Calculated properties

According to the study of a defect in DD-RSH-CAM (with r2SCAN's lattice and size correction), interstitial P in ordered CdGe0.5Si0.5P2 (I-4, #82) has a donor level below the CBM (DD-RSH-CAM) of 1.04 eV, a defect acceptor ionization energy E_A − E_V from DD-RSH-CAM of 1.48 eV and a DD-RSH-CAM energy separation between the deepest defect level and the nearer of the VBM and CBM of 1.04 eV.